| crystal | space group | method | remark | result |
|---|---|---|---|---|
| tetragonal Tl3Tb5 | I4/mcm, tetragonal | r²SCAN | - | density of states at the Fermi level 0.50 per eV per atom; Sommerfeld parameter γ from the bare DOS at EF 9.44 mJ/(mol K²); density 10.24 g/cc; total moment (4f moments not included) 1.11 μB per formula unit; SOC-corrected formation energy -0.499 eV/atom |
| Ni0.52Hf0.35Al0.13 glass | - | r²SCAN | a learned potential made the glass; some cells are partly ordered | density of states at the Fermi level 0.65 per eV per atom; γ_bare 1.8 ×10⁻⁴ k_B/K per atom |
| amorphous Ca59Zr20Ti16P5 | - | r²SCAN | a learned potential made the glass; the alloy has partly unmixed | density of states at the Fermi level 1.1 per eV per atom; γ_bare 3.1 ×10⁻⁴ k_B/K per atom |
| Zr0.66Ni0.34 glass | - | r²SCAN | a learned potential made the glass | density of states at the Fermi level 0.97 per eV per atom; γ_bare 2.8 ×10⁻⁴ k_B/K per atom |